compound, space group, method, cell volume [Å³], number of atoms in the cell
Y4Hf3O12, P-1, r2SCAN meta-GGA, 249.7, 19